Y<sub>4</sub>Sb<sub>3</sub>Te<sub>3</sub> in P4mm; r2SCAN+rVV10; cell volume 294.9 Å³; number of formula units Z 1; volume per atom 29.49 Å³
KSbS<sub>2</sub> in R-3m; DFT-LDA; cell volume (hexagonal axes, 12 atoms) 295.1 Å³